Computed values

* LiNi6Si4 [P-6m2], (11-21) surface, no spin: r2SCAN meta-GGA surface formation energy 1.7 J/m²
* trigonal Ru2Al3 [P-3m1], (11-20) facet: r2SCAN meta-GGA surface formation energy 1.8 J/m²
* monoclinic Ba2Sn3O8 [C2/m], (22-1) facet: r2SCAN meta-GGA surface formation energy 0.9 J/m²
* tetragonal Pt4Pd5Ge4 [I4/m], (101) facet, 7.4 Å thick film: PET-OMat-S (machine-learned potential) surface formation energy 0.9 J/m²
* Cu2MgSnTe4 [I-4], (102) surface: r2SCAN+rVV10 (remark: may be polar) surface formation energy 0.5 J/m²
* aragonite-type LaBO3, (001) facet, O-terminated, with La beneath: r2SCAN meta-GGA surface formation energy 1.1 J/m²
* Heusler Co2TiSi, (111) facet: r2SCAN meta-GGA surface formation energy 2.8 J/m²
* rhombohedral NaYS2 [R-3m], (0001) facet: r2SCAN+rVV10 surface formation energy 0.7 J/m²